{"compound": "orthorhombic Nb₂CoPtGe₂", "space_group": "No. 26", "method": "PBEsol", "unit-cell volume [Å³]": 176.6, "number of atoms in the cell": 12}
{"compound": "hexagonal InZr₃N₂", "space_group": "No. 194", "method": "r2SCAN", "unit cell volume (12 atoms) [Å³]": 187.3}
{"compound": "tetragonal BaHfN₂", "space_group": "No. 122", "method": "PBEsol", "volume of the conventional unit cell [Å³]": 297.6, "number of atoms in the cell": 16}
{"compound": "hexagonal molybdenum phosphide (MoP)", "space_group": "No. 194", "method": "PBEsol", "volume of the conventional unit cell (Z = 4) [Å³]": 113.1, "volume per atom [Å³]": 14.14}
{"compound": "SrCa2O3", "space_group": "P-3m1", "method": "LDA", "unit cell volume (6 atoms) [Å³]": 84.73}
{"compound": "tetragonal Li₂ZrSiO₅", "space_group": "No. 129", "method": "MACE-MPA-0 (machine-learned potential)", "unit cell volume [Å³]": 202.5, "number of atoms in the cell": 18}
{"compound": "Sc3C2", "space_group": "P-3m1", "method": "OFR2", "cell volume [Å³]": 81.48, "number of atoms in the cell": 5}
{"compound": "Sr7ZnTa32O88", "space_group": "P312", "method": "r2SCAN", "unit-cell volume (128 atoms) [Å³]": 1668, "volume per atom [Å³]": 13.03}
{"compound": "tetragonal InGaAlN₃", "space_group": "No. 107", "method": "r2SCAN", "unit cell volume [Å³]": 130.8, "number of formula units Z": 2}
{"compound": "perovskite rubidium calcium hydride", "method": "r2SCAN", "unit cell volume (5 atoms) [Å³]": 92.00}
{"compound": "hexagonal Nb₂SnB", "space_group": "No. 194", "method": "r2SCAN", "volume of the unit cell [Å³]": 131.4, "number of atoms in the cell": 8}
{"compound": "triclinic Si₂H₅Cl₂", "space_group": "No. 1", "method": "r2SCAN+D4", "unit cell volume [Å³]": 321.1, "number of atoms in the cell": 18}
{"compound": "rutile niobium dioxide", "method": "LDA", "cell volume [Å³]": 68.65, "number of formula units Z": 2}
{"compound": "trigonal RbHgAlF₆", "space_group": "No. 149", "method": "SevenNet-0 (machine-learned potential)", "unit cell volume [Å³]": 165.9, "number of formula units Z": 1}
{"compound": "hexagonal Ba₂Ga₃Si", "space_group": "No. 187", "method": "SevenNet-l3i5 (machine-learned potential)", "volume of the unit cell (Z = 1) [Å³]": 170.0}
{"compound": "Sr5Mg4In4", "space_group": "I4/m", "method": "r2SCAN", "unit cell volume [Å³]": 839.5, "number of formula units Z": 2}